Simulation summary

r²SCAN gives Y2Sn (#62) an interband ε2 (3 eV) of 11 and an interband ε2 (5 eV) of 8.3.
r²SCAN gives Y2Mg3Zn3 (#160) a shear modulus of 36.9 GPa, a Young's modulus of 91.3 GPa, a Poisson ratio of 0.24, a density of 4.49 g/cm³, a hydrostatic bulk modulus of 57.6 GPa and a universal anisotropy index of 0.56. When Y2Mg3Zn3 (W phase, Fm-3m) is measured, the Young's modulus is 56 GPa (phase within cast Mg-Zn-Y-Mn alloy, 5 mN load, nanoindentation).
HSE gives C2H5ClCuO4 (P21/c) a calculated band gap of 3.9 eV.
r2SCAN+rVV10 predicts that TlGa2I3 (I4/mmm) has a mean electron mass of 0.35 electron masses.
HSE predicts that Ba2AmZrO6 (#123) has a birefringence at 193 nm on HSE06's bands of 0.019 and a refractive index at 193 nm on HSE06's bands of 2.51.
SevenNet-0 (machine-learned potential) predicts that RuFeNi4 (Pmmm) has an energy of formation of 0.1 eV per atom.
r²SCAN predicts that a (40-1)-oriented Ge5SeS4 surface (#12) (terminated by Ge (out of 5 Ge) over SeS2 (out of SeS4), 4 Ge (out of 5 Ge) and SeS4 and, on the other side, terminated by Ge (out of 5 Ge) over 2 S (out of SeS4), 4 Ge (out of 5 Ge) and SeS4) has a mean surface energy of 0.32 J/m² and a mean tensile surface stress averaged over directions of 0.6 N/m.
HSE gives NaTlS3 (#8) a calculated least direct gap of 2.12 eV.
r²SCAN predicts that Zr6In5Sn (Immm) has a field gradient Vzz (Sn) of -16.6 ×10²¹ V/m² and a field gradient's asymmetry (Sn) of 0.10.
HSE predicts that Cd4SiS6 (#9) (anion: S) has an energy of hydrolysis to H2S of -1.09 eV per H₂O.
r2SCAN+rVV10 gives C11H11N3O (#2) an energy of formation of -0.1 eV per atom.
r2SCAN+rVV10 predicts that amorphous Si0.74P0.11B0.08Al0.07O1.98 (remark: a learned potential made the glass) has a density of 2.278 g/cm³, a Young's modulus of 63.084 GPa, a mean coordination of the cations of 3.935, a mean bond length of 1.606 Å and a formation energy of -2.856 eV/atom.
r²SCAN predicts that Ba3Nb4O12 (#229) has a volume of 14 Å³ per atom.
r2SCAN with HSE06's shift gives amorphous In0.44Sn0.28Al0.21Ga0.07O1.64 (remark: a learned potential made the glass) a refractive index at 633 nm of 2.011.
r2SCAN+SOC predicts that MgCuSSe (#160) has an energy of formation of -0.8 eV per atom.
r2SCAN+rVV10 predicts that CdIn2Sn2Se2S6 (#44) has a bulk modulus of 57 GPa.